When MnFe2Co3(100) (Cmmm) (thickness t = 8.3 Å) is calculated with DFT-LDA, the net magnetization is 2.27 μB/atom.